DFT results

- LuHfTaO6 in Pc: HSE06, of the electrons alone, at long wavelengths optical anisotropy Δn 0.062, index of refraction (n) 2.046
- YCu3Te3 in R-3: r2SCAN, of the electrons alone, at long wavelengths optical anisotropy Δn 0.205, index of refraction (n) 3.441
- Sr2Ta2O7 in C2/m: r2SCAN, of the electrons alone, at long wavelengths optical anisotropy Δn 0.078, index of refraction (n) 1.758
- LiBTe2 in I-42d: HSE06, of the electrons alone, at long wavelengths optical anisotropy Δn 0.014, index of refraction (n) 2.640